First-principles data

We ran r²SCAN+rVV10 shifted to the HSE06 gap on NaGaTe2 (space group I4/mcm) and found that its ordinary refractive index at 589 nm is 3.31 and its refractive index n in the crystallographic c direction at λ = 589 nm is 3.68.
We ran r2SCAN meta-GGA on rhombohedral Na3PO4·3H2O (space group R3, rhombohedral) and found that its shortest H–O distance is 0.99 angstrom, its shortest P–O distance is 1.53 angstrom and its shortest Na–O distance is 2.28 angstrom.
We ran r2SCAN meta-GGA on rhombohedral CaSc2Zn9 (space group R-3m, rhombohedral) and found that its reflectance at 450 nm is 46 %, its reflectance at 550 nm is 43 %, its reflectance at 633 nm is 59 % and its reflectance at 650 nm is 62 %.
We ran HSE06 with spin–orbit coupling on stannite Ag2CdGeSe4 and found that its undoped conductivity σ divided by scattering time τ at 600 K is 0.0011 ×10¹⁸ per Ω m s and its undoped conductivity σ divided by scattering time τ at 900 K is 0.034 ×10¹⁸ per Ω m s.